Calculated properties

At the G₀W₀@r2SCAN level, Ag3Au3In (R3) (start: r²SCAN) shows a G0W0 electron lifetime at 2 eV of 15.0 fs, an electron inelastic mean free path λ at 2 eV in the G0W0 approximation of 16.5 nm, an inelastic lifetime τ of 2 eV holes in the G0W0 approximation of 16.9 fs, a G0W0 hole inelastic mean free path at 2 eV of 15.2 nm and an electron inelastic mean free path λ at 5 eV in the G0W0 approximation of 3.6 nm.

According to r2SCAN, NaGaH₄ (Cmcm, #63) has a √⟨u²⟩ per Cartesian component for Na at 0 K of 0.082 angstrom, a √⟨u²⟩ per Cartesian component for Ga at 0 K of 0.057 angstrom and a √⟨u²⟩ per Cartesian component for H at 0 K of 0.172 angstrom.

According to r2SCAN, Zr₂NiGe (P2₁/m, #11) has a modulus of rigidity (G) of 66.3 GPa, a Young modulus of 172 GPa, a transverse contraction ratio of 0.30, a mass per unit volume of 7.27 g/cm^3, a bulk modulus B of 139 GPa and a universal anisotropy factor A_U of 1.1.

According to r2SCAN, ScCo2Sn (P63/mmc) has a Sn 5p electron count per atom (filled states) of 3.3 and a mean energy of the filled tin 5p states measured from the Fermi level of -3.51 eV.